Q: What does BLYP give for monoclinic Mg5VO6 (C2/m) (remark: other calculations of this phase find no net moment)?
A: The magnetic moment per formula unit is 3.0 μB.

Task: estimate the r²SCAN result for hexagonal Mn4FeZnN2 (P-6m2).
Answer: magnetic moment per formula unit 0.00 μB

Task: estimate the HSE06 result for cubic Cs2MoLiF6 (Fm-3m) (remark: other calculations of this phase find no net moment).
Answer: magnetic moment per formula unit 3.0 μB

Q: What does r2SCAN+U give for AlCrSnO6 (P42nm)?
A: The magnetic moment per formula unit is 1.00 μB.

Task: estimate the TPSS result for CoNiSi2 (Pmm2).
Answer: magnetic moment per formula unit 0.36 μB

Q: What does r²SCAN give for YFe8Al4 (I4/mmm)?
A: The magnetic moment per formula unit is 18.92 μB.

Task: estimate the LDA result for Cr2AlInSe6 (Cm) (remark: another spin order may be lower).
Answer: magnetic moment per formula unit 6.0 μB

Task: estimate the r2SCAN+rVV10 result for trigonal Cs3Cr2H3F6 (P3m1).
Answer: magnetic moment per formula unit 0.00 μB

Task: estimate the HSE06 result for MoWOF8 (Cm) (remark: another spin order may be lower).
Answer: magnetic moment per formula unit 2.00 μB

Task: estimate the PBEsol result for γ′-Fe4N (Pm-3m) (remark: doubtful).
Answer: magnetic moment per formula unit 9.13 μB

Task: estimate the r²SCAN result for rhombohedral Ti2V2C3 (R-3m).
Answer: magnetic moment per formula unit 0.00 μB

Q: What does PBEsol give for rock-salt ThN (Fm-3m)?
A: The magnetic moment per formula unit is 0.00 μB.

Task: estimate the r2SCAN+rVV10 result for triclinic Cr3Ti2WO16 (P-1).
Answer: magnetic moment per formula unit 0.00 μB

Q: What does LAK give for Ni2O3 (Ia-3)?
A: The magnetic moment per formula unit is 2.0 μB.

Q: What does PBEsol give for orthorhombic IrCo2PtSi4 (Pmmm) (remark: another spin order may be lower)?
A: The magnetic moment per formula unit is 1.06 μB.

Task: estimate the PBE+U result for orthorhombic RuIr2NbO8 (Cmm2) (remark: another spin order may be lower).
Answer: magnetic moment per formula unit 0.56 μB

Task: estimate the r2SCAN+rVV10 result for hexagonal NaAgBi (P-6m2).
Answer: magnetic moment per formula unit 0.00 μB

Q: What does r²SCAN give for CaTa2O6 (Pbcn)?
A: The magnetic moment per formula unit is 0.00 μB.

Task: estimate the r²SCAN result for orthorhombic barium disilicate (Cmce).
Answer: magnetic moment per formula unit 0.00 μB

Task: estimate the r2SCAN+U+rVV10 result for 2H delafossite silver cobalt oxide.
Answer: magnetic moment per formula unit 0.00 μB

Task: estimate the r2SCAN+U result for triclinic Na4CoO4 (P-1).
Answer: magnetic moment per formula unit 0.00 μB

Task: estimate the r²SCAN result for orthorhombic Ca2CdSnS4 (Pmm2).
Answer: magnetic moment per formula unit 0.00 μB

Q: What does optB88-vdW give for Ba2LaRuO6 (R-3) (remark: other calculations of this phase find no net moment)?
A: The magnetic moment per formula unit is 3.0 μB.

Q: What does r2SCAN+U give for rhombohedral Ca3MoO6 (R-3c)?
A: The magnetic moment per formula unit is 0.00 μB.